Computed values

With r2SCAN+SOC, we obtain for electrons in Sn(BF4)2 (space group C2/m) a Seebeck coefficient (1e+18 cm⁻³ doping, 600 K) of -629 μV K⁻¹, a Seebeck coefficient (1e+19 cm⁻³ doping, 600 K) of -431 μV K⁻¹, a Seebeck coefficient (1e+20 cm⁻³ doping, 600 K) of -239 μV K⁻¹ and a Seebeck coefficient (1e+21 cm⁻³ doping, 600 K) of -83 μV K⁻¹.
With r2SCAN+SOC, we obtain for free holes in Sr2Pb (space group Pnma) (remark: The undoped crystal's own electrons and holes change the coefficient by 10 μV/K or more up to 10¹⁹ per cm³ at 600 K and up to 10²⁰ at 900 K, and the second set's often at heavier doping and lower temperature too. Those values, of which some even have their sign reversed, hang on the gap, and on giving electrons and holes the same relaxation time. r2SCAN usually makes a gap too narrow. HSE06 gives these bands a gap of 0.12 eV) a Seebeck coefficient (1e+18 cm⁻³ doping, 600 K) of -62 μV K⁻¹, a Seebeck coefficient (1e+19 cm⁻³ doping, 600 K) of 297 μV K⁻¹, a Seebeck coefficient (1e+20 cm⁻³ doping, 600 K) of 169 μV K⁻¹ and a Seebeck coefficient (1e+21 cm⁻³ doping, 600 K) of 57 μV K⁻¹.